Simulation summary

r²SCAN+rVV10 gives the (0001) surface of Bi2InTe4 (R-3m) a work function of 4.77 eV. DFT (r2SCAN) gives the (103) surface of Ce3Ni2B2N3 (I4/mmm) (ending in Ce over Ce and Ni) a work function of 2.71 eV. r²SCAN+rVV10 gives a Ba$_{2}$SrZn$_{2}$Ge$_{2}$(0001) slab (R$\bar{3}$m) (top layer Ba, then ZnGe) a work function of 3.05 eV. DFT (r2SCAN) predicts that a NiP(100) slab (Cmc2$_{1}$) (top layer Ni, then P) has a work function of 5.17 eV. DFT (PBEsol) predicts that a SrMoF$_{6}$(110) slab (I4/m) (8.7 Å thick) has a work function of 4.88 eV. DFT (PBEsol) gives a K$_{4}$AgAu(112) slab (I422) a work function of 2.17 eV. mBEEF gives a Te(001) slab (Pm$\bar{3}$m) (9.7 Å thick) (remark: doubtful) a work function of 4.67 eV. Experimentally, Te (P3121) has a work function of 4.73 eV (thermal work function). DFT (r2SCAN) gives a TiCoPtZn(100) slab (F$\bar{4}$3m) (top layer TiZn, then CoPt) a work function of 3.72 eV. DFT (r2SCAN) predicts that a ScMn$_{2}$BC(112) slab (Cmcm) (top layer Mn, then B) has a work function of 3.94 eV. DFT (r2SCAN) predicts that a TiCuB(100) slab (Cmcm) (top layer TiCuB, then TiCuB) has a work function of 4.23 eV. DFT (PBEsol) predicts that the (101) surface of La2PdGa10 (I4/mmm) (4.3 Å film) has a work function of 4.08 eV. DFT (r2SCAN) gives a Mn$_{3}$Ge$_{2}$(01$\bar{1}$2) slab (R$\bar{3}$m) a work function of 4.30 eV. DFT (r2SCAN) gives a Ti$_{3}$CO$_{2}$(001) slab (Fddd) (top layer Ti$_{2}$CO, then Ti$_{2}$CO) a work function of 3.03 eV. DFT (r2SCAN) predicts that an YbSn(001) slab (P4/mmm) (top layer Sn, then Yb) has a work function of 4.88 eV. DFT (r2SCAN) predicts that the (101) surface of MnNi6Zn (P4/mmm) has a work function of 4.41 eV. DFT (r2SCAN) predicts that an Au$_{4}$Al$_{3}$(110) slab (I4/mmm) (9.8 Å thick) has a work function of 4.69 eV. DFT (r2SCAN) predicts that the (210) surface of Nb3Ir (Pm-3n) has a work function of 4.12 eV. hybrid DFT (HSE06) predicts that a Sc$_{3}$Zr$_{2}$Co$_{2}$(001) slab (C2/m) (22.3 Å thick) has a work function of 2.72 eV. DFT (r2SCAN) predicts that the (110) surface of Li3Sn (Fm-3m) has a work function of 3.84 eV. DFT (r2SCAN) gives the (100) surface of Ni2MnGa (Fm-3m) (ending in 2 Ni over MnGa) a work function of 4.33 eV. hybrid DFT (HSE06) predicts that a Hf$_{6}$Al$_{2}$N(111) slab (Fm$\bar{3}$m) (5.0 Å thick) has a work function of 4.33 eV. DFT (r2SCAN) gives a Ti$_{3}$B$_{4}$(001) slab (Immm) (top layer Ti, then B) a work function of 3.66 eV. DFT (r2SCAN) predicts that the (110) surface of Y11In6Ge4 (I4/mmm) (ending in Y2In (out of Y4In) over Y5Ge2) has a work function of 3.30 eV. DFT (r2SCAN) gives a bcc Na(100) slab (top layer Na, then Na) a work function of 2.66 eV. In the lab, Na (Im-3m) shows a work function of 2.8 eV (photoelectric effect). DFT (r2SCAN) gives a Sc$_{4}$TiN$_{5}$(101) slab (I4/mmm) (top layer Sc, then N, Sc, N, Sc, N and Sc) a work function of 3.21 eV. DFT (r2SCAN) predicts that a LuB$_{2}$C$_{2}$(001) slab (P4/mbm) (top layer half a layer of Lu, then B$_{2}$C$_{2}$) has a work function of 3.64 eV. DFT (r2SCAN) gives a RhGa$_{6}$(101) slab (Ccce) a work function of 4.37 eV. hybrid DFT (HSE06) predicts that a NbCuSe$_{2}$(11$\bar{2}$0) slab (P6$_{3}$mc) (5.3 Å thick) has a work function of 4.75 eV. DFT (r2SCAN) predicts that an YPt$_{2}$B$_{2}$C(101) slab (I4/mmm) (top layer Pt, then B) has a work function of 4.99 eV. DFT (r2SCAN) gives a (110) film of RhZn (thickness ≈ 10 Å, Au substituted for the outermost Rh) a work function of 4.93 eV. DFT (r2SCAN) gives the (10-13) surface of ScHf2N3 (P-3m1) a work function of 2.68 eV. DFT (r2SCAN) predicts that a bcc Au(211) slab (top layer Au, then Au) has a work function of 5.04 eV. Measurements on Au (Fm-3m) find a work function of 5.3 eV (approximate value).